First-principles data

Q: What does r²SCAN give for V6MoAl (space group Amm2) (remark: metallic, and in good metals electrons carry most of the heat)?
A: The K/G is 3.78, the speed of longitudinal sound waves is 6.32 km s⁻¹, the shear wave velocity is 2.79 km s⁻¹, the average acoustic velocity is 3.15 km s⁻¹, the Debye characteristic temperature is 392 K and the amorphous limit of the lattice thermal conductivity is 1.2 W/(m·K).

Task: estimate the r2SCAN+U result for SrFe(SeO4)2 (space group P-1, #2).
Answer: K/G 1.98, speed of longitudinal sound waves 4.66 km s⁻¹, shear wave velocity 2.56 km s⁻¹, average acoustic velocity 2.86 km s⁻¹, Debye characteristic temperature 362 K and amorphous limit of the lattice thermal conductivity 0.98 W/(m·K)

Task: estimate the r²SCAN result for Zr2Mn3Fe (space group Ama2, #40) (remark: metallic, and in good metals electrons carry most of the heat).
Answer: K/G 1.28, speed of longitudinal sound waves 5.01 km s⁻¹, shear wave velocity 3.10 km s⁻¹, average acoustic velocity 3.42 km s⁻¹, Debye characteristic temperature 404 K and amorphous limit of the lattice thermal conductivity 0.98 W/(m·K)

Q: What does r²SCAN give for WFe4Pt5 (space group P4/mmm, #123) (remark: metallic, and in good metals electrons carry most of the heat)?
A: The K/G is 2.20, the speed of longitudinal sound waves is 4.79 km s⁻¹, the shear wave velocity is 2.55 km s⁻¹, the average acoustic velocity is 2.85 km s⁻¹, the Debye characteristic temperature is 350 K and the amorphous limit of the lattice thermal conductivity is 0.94 W/(m·K).

Task: estimate the r²SCAN result for LaSc5Ag4 (space group P4/mmm, #123) (remark: metallic, and in good metals electrons carry most of the heat).
Answer: K/G 2.07, speed of longitudinal sound waves 4.25 km s⁻¹, shear wave velocity 2.30 km s⁻¹, average acoustic velocity 2.57 km s⁻¹, Debye characteristic temperature 273 K and amorphous limit of the lattice thermal conductivity 0.63 W/(m·K)

Task: estimate the r2SCAN+rVV10 result for BaSbS2F (space group P-1, #2).
Answer: K/G 1.77, speed of longitudinal sound waves 3.34 km s⁻¹, shear wave velocity 1.90 km s⁻¹, average acoustic velocity 2.11 km s⁻¹, Debye characteristic temperature 215 K and amorphous limit of the lattice thermal conductivity 0.46 W/(m·K)

Q: What does r²SCAN give for Ba5Ag2Sn (space group I4/mcm) (remark: metallic, and in good metals electrons carry most of the heat)?
A: The K/G is 2.32, the speed of longitudinal sound waves is 2.48 km s⁻¹, the shear wave velocity is 1.30 km s⁻¹, the average acoustic velocity is 1.45 km s⁻¹, the Debye characteristic temperature is 125 K and the amorphous limit of the lattice thermal conductivity is 0.24 W/(m·K).

Q: What does r²SCAN give for MnNiCuAl (space group F-43m, #216) (remark: metallic, and in good metals electrons carry most of the heat)?
A: The K/G is 2.41, the speed of longitudinal sound waves is 5.79 km s⁻¹, the shear wave velocity is 2.99 km s⁻¹, the average acoustic velocity is 3.35 km s⁻¹, the Debye characteristic temperature is 431 K and the amorphous limit of the lattice thermal conductivity is 1.2 W/(m·K).